DFT results

We ran DFT-r2SCAN on FePt5 (P4/mmm, no. 123) and found that its net magnetic moment is 4.69 μB per formula unit. When ScRh3O6 (P-3m1) is calculated with DFT-r2SCAN, the net magnetic moment is 0.00 μB per formula unit. When Nd2ThPt2 (R-3, no. 148) is calculated with DFT-r2SCAN (remark: 4f moments left out), the net magnetic moment is 0.00 μB per formula unit. When Ni4GeB (Pnma, no. 62) is calculated with DFT-r2SCAN, the net magnetic moment is 0.00 μB per formula unit. We ran DFT (LDA) on CoPt2Cu2 (P-3m1, no. 164) (remark: another spin order may be lower) and found that its net magnetic moment is 2.08 μB per formula unit. We ran DFT-r2SCAN on Ni12Sn3Si (P4/mmm, no. 123) and found that its net magnetic moment is 0.59 μB per formula unit. We ran DFT-PBEsol on RuCoPtNi (Pmmm, no. 47) (remark: another spin order may be lower) and found that its net magnetic moment is 3.19 μB per formula unit. When Ag3TaTe4 (P-43m, no. 215) is calculated with DFT-r2SCAN, the net magnetic moment is 0.00 μB per formula unit. When Ir2Co2NiAl5 (C2/m, no. 12) is calculated with DFT-PBEsol (remark: another spin order may be lower), the net magnetic moment is 0.90 μB per formula unit. When GdLaSi4 (I-4m2) is calculated with DFT (LDA) (remark: another spin order may be lower), the net magnetic moment is 6.76 μB per formula unit. When Li2CoRhO4 (Imma, no. 74) is calculated with r2SCAN+U, the net magnetic moment is 0.00 μB per formula unit. We ran DFT-PBE on Ce2Sn9As9 (R-3m, no. 166) and found that its net magnetic moment is 0.00 μB per formula unit. When trirutile Ta2CrO6 (P42/mnm, no. 136) is calculated with PBE+U, the net magnetic moment is 0.00 μB per formula unit. When Li2Mn2As2H (I4/mmm, no. 139) is calculated with DFT-r2SCAN, the net magnetic moment is 0.00 μB per formula unit. We ran r2SCAN+U on nickel(II) niobate (P42/mnm, no. 136) and found that its net magnetic moment is 0.00 μB per formula unit. When MgTi3V2Si2O16 (C2/m, no. 12) is calculated with DFT-r2SCAN, the net magnetic moment is 0.00 μB per formula unit.